Calculated properties

| crystal | symmetry | functional | result |
|---|---|---|---|
| La2PtGa3 | Pmm2 | DFT-r2SCAN | d_NN(Ga–Ga) 2.50 Å; nearest-neighbour bond length d(Pt–Ga) 2.54 Å; nearest-neighbour bond length d(La–Ga) 3.25 Å; nearest-neighbour bond length d(La–Pt) 3.25 Å |
| MgFe2SnO6 | R3 | r2SCAN+U | nearest-neighbour bond length d(Fe–O) 1.95 Å; nearest-neighbour bond length d(Sn–O) 2.03 Å; nearest-neighbour bond length d(Mg–O) 2.05 Å |
| C11H10ClNO2S | P-1 | r2SCAN+rVV10 | nearest-neighbour bond length d(C–H) 1.08 Å; nearest-neighbour bond length d(C–N) 1.16 Å; nearest-neighbour bond length d(C–O) 1.21 Å; d_NN(C–C) 1.39 Å; nearest-neighbour bond length d(C–S) 1.68 Å; nearest-neighbour bond length d(C–Cl) 1.80 Å |
| LiZn(CO3)(OH) | Pmn21 | DFT-r2SCAN | nearest-neighbour bond length d(H–O) 0.98 Å; nearest-neighbour bond length d(C–O) 1.28 Å; nearest-neighbour bond length d(Li–O) 1.90 Å; nearest-neighbour bond length d(Zn–O) 1.95 Å |
| Zn2SnTa2O8 | C2/c | DFT-r2SCAN | nearest-neighbour bond length d(Ta–O) 1.84 Å; nearest-neighbour bond length d(Zn–O) 1.94 Å; nearest-neighbour bond length d(Sn–O) 2.40 Å |
| La2Co2Sn | C2/c | DFT-r2SCAN | d_NN(Co–Co) 2.22 Å; nearest-neighbour bond length d(Co–Sn) 2.77 Å; nearest-neighbour bond length d(La–Co) 3.03 Å |
| LaBi3 | Cmcm | r2SCAN+rVV10 | d_NN(Bi–Bi) 3.22 Å; nearest-neighbour bond length d(La–Bi) 3.33 Å |
| Li2Tl2US4 | C2/m | DFT-r2SCAN | nearest-neighbour bond length d(Li–S) 2.42 Å; nearest-neighbour bond length d(U–S) 2.71 Å; nearest-neighbour bond length d(Tl–S) 3.31 Å |
| NdNi9In2 | P4/mbm | DFT-r2SCAN | d_NN(Ni–Ni) 2.36 Å; nearest-neighbour bond length d(Ni–In) 2.63 Å; nearest-neighbour bond length d(Nd–Ni) 3.03 Å |
| Sr3Ce2ThN6 | C2/m | DFT-r2SCAN | nearest-neighbour bond length d(Ce–N) 2.45 Å; nearest-neighbour bond length d(Th–N) 2.48 Å; nearest-neighbour bond length d(Sr–N) 2.71 Å |
| FrAmF6 | R-3 | DFT-r2SCAN | nearest-neighbour bond length d(Am–F) 2.05 Å; nearest-neighbour bond length d(Fr–F) 3.17 Å |
| SnBiAsS | Pmm2 | r2SCAN+rVV10 | nearest-neighbour bond length d(Sn–S) 2.72 Å; nearest-neighbour bond length d(Bi–As) 2.77 Å |